First-principles data

stannite Cu2HgSnS4 by r²SCAN → cell volume (16 atoms) 341.4 Å³, volume per atom 21.34 Å³
NiVF8 (P-1) by r²SCAN+U → cell volume 275.6 Å³, number of atoms in the cell 20, volume per atom 13.78 Å³
hexagonal gadolinium nickel silicide (GdNiSi) (P-6m2) by GGA-PBE → cell volume 56.10 Å³, number of formula units Z 1
cubic mercury iron aluminum selenide (HgFeAl4Se8) (F-43m) by GGA-PBEsol → cell volume (56 atoms) 1218 Å³
monoclinic Mg63Zn8GeN48 (Cm) by r²SCAN → cell volume (240 atoms) 2986 Å³
La12In3Sn (P4/mmm) by r²SCAN → cell volume 522.1 Å³, number of atoms in the cell 16, volume per atom 32.63 Å³
GeTe (P63/mmc) by GGA-PBE → cell volume (Z = 2) 109.9 Å³
tetragonal strontium gold silicide (SrAuSi) (I-4m2) by GGA-PBEsol → cell volume (12 atoms) 283.6 Å³
rhombohedral Ir-Pt compound IrPt (R-3m) by r²SCAN → cell volume (hexagonal axes, Z = 3) 88.75 Å³
trigonal manganese telluride (MnTe) (P-3m1) by r²SCAN → cell volume 126.4 Å³, number of formula units Z 2, volume per atom 31.61 Å³
monoclinic SnSi5C6 (Pm) by MACE-MPA-0 (machine-learned potential) → cell volume (Z = 1) 136.9 Å³
trigonal Fe-Co compound Fe2Co3 (P3m1) by GGA-PBEsol → cell volume (Z = 2) 107.5 Å³
VTi5Al2 (R-3m) by r²SCAN (remark: doubtful) → cell volume (hexagonal axes, Z = 3) 394.3 Å³
monoclinic LiH4PCO3 (P21/c) by HSE06+D3(BJ) → cell volume 384.0 Å³, number of formula units Z 4
rhombohedral Hg2TeS (R-3m) by PET-MAD-S 1.6 (machine-learned potential) → cell volume (hexagonal axes) 296.9 Å³, number of formula units Z 3
tetragonal ordered Ba0.25Sr0.75ClI (I4mm) by HSE06 → cell volume 885.5 Å³, number of atoms in the cell 24, volume per atom 36.89 Å³